| Crystal | Space group | Theory | Result |
|---|---|---|---|
| PtNi4 | I4/m | DFT (PBEsol) | cell volume V (10 atoms) 114.1 Å³; volume per atom 11.41 Å³ |
| cesium peroxide | Cmce | DFT-LDA | volume of the unit cell (16 atoms) 385.8 Å³ |